DFT results

crystal; symmetry; method; result
KEu(CO3)2; C2/c, monoclinic; r²SCAN; "2p-projected electron count per C site in the occupied bands 1.4; centroid of the occupied C 2p PDOS (E_VBM = 0) -6.12 eV; 2p-projected electron count per O site in the occupied bands 4.7; centroid of the occupied O 2p PDOS (E_VBM = 0) -3.29 eV"
SrCaPt; Pnma; r²SCAN; "5d-projected electron count per Pt site in the occupied bands 9.6; EF-referenced center of mass of the occupied Pt 5d partial DOS -2.94 eV"
LaZn2Ga2; P4/nmm, tetragonal; r²SCAN; "5d-projected electron count per La site in the occupied bands 2.4; EF-referenced center of mass of the occupied La 5d partial DOS -2.27 eV; 4f-projected electron count per La site in the occupied bands 0.2; EF-referenced center of mass of the occupied La 4f partial DOS -1.57 eV; 3d-projected electron count per Zn site in the occupied bands 9.9; EF-referenced center of mass of the occupied Zn 3d partial DOS -7.53 eV"
ScSnTaO6; P4_2nm, tetragonal; r²SCAN; "3d-projected electron count per Sc site in the occupied bands 1.1; centroid of the occupied Sc 3d PDOS (E_VBM = 0) -2.94 eV; 5s-projected electron count per Sn site in the occupied bands 0.6; centroid of the occupied Sn 5s PDOS (E_VBM = 0) -6.74 eV; 5p-projected electron count per Sn site in the occupied bands 0.8; centroid of the occupied Sn 5p PDOS (E_VBM = 0) -4.29 eV"
Rb2Cu3RhF12; R-3m, rhombohedral; r²SCAN+U; "2p-projected electron count per F site in the occupied bands 5.7; centroid of the occupied F 2p PDOS (E_VBM = 0) -3.62 eV"
SrAg8Zn4; I4/mmm, tetragonal; r²SCAN; "4d-projected electron count per Ag site in the occupied bands 9.9; EF-referenced center of mass of the occupied Ag 4d partial DOS -5.04 eV; 3d-projected electron count per Zn site in the occupied bands 10; EF-referenced center of mass of the occupied Zn 3d partial DOS -7.68 eV"
Sr12P5N2; C2/m, monoclinic; r²SCAN+rVV10; "3p-projected electron count per P site in the occupied bands 4.9; EF-referenced center of mass of the occupied P 3p partial DOS -2.37 eV; 2p-projected electron count per N site in the occupied bands 4.8; EF-referenced center of mass of the occupied N 2p partial DOS -2.15 eV"
NaAgTeSe3; P21/m; r²SCAN+rVV10; "4d-projected electron count per Ag site in the occupied bands 9.9; centroid of the occupied Ag 4d PDOS (E_VBM = 0) -3.47 eV; 5s-projected electron count per Te site in the occupied bands 2.0; centroid of the occupied Te 5s PDOS (E_VBM = 0) -11.58 eV; 5p-projected electron count per Te site in the occupied bands 3.2; 4p-projected electron count per Se site in the occupied bands 4.7"